Simulation summary

Formula; Space group; Method; Remark; Result
PuNTe; P4/nmm; rVV10+SOC; another spin order may be lower; total spin moment 3.21 μB per formula unit
VTcC; Pca2_1, orthorhombic; r²SCAN; -; total spin moment per formula unit 0.00 μB
KMnH3; Pm-3m; r²SCAN; -; total magnetic moment 0.00 μB/formula unit
Be2I3Br; C2, monoclinic; r2SCAN+rVV10; -; net moment per formula unit 0.00 μB
CsAsSe2; P2_1/c, monoclinic; r²SCAN; -; total spin moment per formula unit 0.00 μB
InSn5Te4; I4/mmm, tetragonal; r²SCAN; -; total spin moment 0.00 μB/formula unit
Ac2ZnO4; I4/mmm, tetragonal; HSE06; -; magnetic moment per formula unit 0.00 μB
CaLa2Se4; I-42d, tetragonal; HSEsol; -; net magnetic moment 0.00 μB per formula unit
Mn2FeCoC4; I-4; r²SCAN; another spin order may be lower; total magnetic moment per formula unit 3.10 μB
Co2Fe3Se13; P2_1/m, monoclinic; r²SCAN; -; net moment per formula unit 0.00 μB
Cs2KMoCl6; Fm-3m, cubic; HSE06; -; magnetic moment 0.00 μB/formula unit
MgV2O4; I41/a; r2SCAN+U; -; total spin moment per formula unit 0.00 μB
Na2LuCoF7; Imma, orthorhombic; PBE+U; -; magnetic moment 0.00 μB/formula unit
Os5ZnB4; P3m1, trigonal; PBE; -; magnetic moment 0.00 μB/formula unit
InAlN2; Pna2_1, orthorhombic; HSE06; -; net moment 0.00 μB/formula unit
CsCl-type YAu; -; r²SCAN; -; net moment per formula unit 0.00 μB
Na9In6VS16; P2, monoclinic; HSE06; -; total spin moment per formula unit 0.00 μB
TlZnMoF6; Imma, orthorhombic; r2SCAN+U; -; total magnetic moment per formula unit 0.00 μB
MgFe2NbO6; P1, triclinic; r2SCAN+U; -; magnetic moment 1.0 μB/formula unit
TaMoS3Te; P3m1, trigonal; optB86b-vdW; -; net moment 0.00 μB/formula unit
BiPaPuO6; C2/m, monoclinic; HSE06; -; total magnetization 0.00 μB per formula unit
1T'-tantalum ditelluride; -; r2SCAN+rVV10; -; total magnetic moment 0.00 μB/formula unit
Tm6IO12; R-3, rhombohedral; r²SCAN; "4f moments left out; the magnetic order is undecided"; M_tot per f.u. 0.99 μB
MnPt4Cd3; Pmmm; BEEF-vdW; another spin order may be lower; magnetic moment per formula unit 4.62 μB